DFT results

DFT (r2SCAN) gives Pd9Si2Sb in P4/mmm an E_f of -0.37 eV/atom. r²SCAN+D3(BJ) predicts that Cs6GaBAs4 in C2, monoclinic (remark: doubtful: it includes the strain energy of another functional's geometry) has an E_f of -0.55 eV/atom. DFT (r2SCAN) predicts that CoZn6 in Cmmm has an E_f of -0.01 eV/atom. r²SCAN+rVV10 gives ZnSn2SiO5 in P-1, triclinic an E_f of -1.93 eV/atom. DFT (PBEsol) gives MgCdZn2Se2S2 in C2 an E_f of -0.84 eV/atom. DFT (r2SCAN) gives Ba4PdO6 in R-3c, rhombohedral an E_f of -2.32 eV/atom. hybrid DFT (HSE06) gives LaAu2AgAl2 in P-3m1 (remark: doubtful: it includes the strain energy of another functional's geometry) an E_f of -0.62 eV/atom. MS-PBEl gives ZrMoCo4 in F-43m (remark: doubtful: a missing or small moment may come from starting with too little spin, or none) an E_f of -0.03 eV/atom. r²SCAN+rVV10 gives TaSe3 in Pmmn, orthorhombic an E_f of -0.67 eV/atom. hybrid DFT (HSE06) predicts that Hf2ZrO in Cc, monoclinic has an E_f of -1.42 eV/atom. r²SCAN+rVV10 predicts that (CNS3Br)(AsF6) in P-1, triclinic has an E_f of -1.20 eV/atom. DFT (PBEsol) predicts that Ti6Hf2NbIn3 in Cmmm has an E_f of -0.12 eV/atom. rev-vdW-DF2 gives Ti4Fe in I4/m, tetragonal (remark: doubtful: it includes the strain energy of another functional's geometry) an E_f of -0.18 eV/atom. DFT (r2SCAN) predicts that MoPdPt4 in C2/m, monoclinic has an E_f of -0.20 eV/atom. SevenNet-l3i5 (machine-learned potential) gives SrCaHf2O6 in Pmc21, orthorhombic an E_f of -3.39 eV/atom. MS2 predicts that Ba4Nb2O9 in P2/c has an E_f of -3.00 eV/atom.